Computed values

DFT-PBEsol gives β-thallium a cell volume V of 56.55 Å³, a number of atoms in the cell of 2 and a volume per atom of 28.27 Å³.
DFT-PBEsol predicts that Al4N2PSb (Amm2) has a volume of the unit cell of 255.7 Å³ and a number of atoms in the cell of 16.
DFT (r2SCAN) predicts that tetragonal Sc2FeAl4Ge2 (I4/mmm, tetragonal) has a unit cell volume (18 atoms) of 306.0 Å³.
DFT-PBEsol predicts that Zn3S2Se (Imm2) has a unit cell volume of 242.2 Å³ and a number of formula units Z of 2.
DFT-PBEsol gives tetragonal CaZrGe (P4/nmm, tetragonal) a volume of the unit cell of 143.4 Å³ and a number of atoms in the cell of 6.
DFT (r2SCAN) predicts that tetragonal CdIn3Ga8 (P-4m2, tetragonal) has a unit-cell volume of 250.1 Å³ and a number of atoms in the cell of 12.
r²SCAN+rVV10 predicts that cubic ordered TlIn0.5Ga0.5F3 (Fm-3m, cubic) has a unit cell volume of 687.2 Å³, a number of atoms in the cell of 40 and a volume per atom of 17.18 Å³.
DFT (r2SCAN) predicts that hexagonal ScRhSn (P63/mmc, hexagonal) has a cell volume V (6 atoms) of 110.8 Å³ and a volume per atom of 18.47 Å³.
hybrid DFT (HSE06) predicts that orthorhombic barium orthogermanate (Ama2, orthorhombic) has a unit cell volume of 502.5 Å³ and a number of formula units Z of 4.
SevenNet-l3i5+D3(BJ) (machine-learned potential) gives cubic Ba2ZrTiO6 (Fm-3m, cubic) a unit cell volume of 557.8 Å³ and a number of formula units Z of 4.
MS2 gives TaNbO5 (Cm) a unit cell volume of 249.7 Å³ and a number of atoms in the cell of 14.
DFT (r2SCAN) predicts that tetragonal Sr2Pt4GaSn3 (P-4m2, tetragonal) has a unit cell volume (10 atoms) of 224.1 Å³.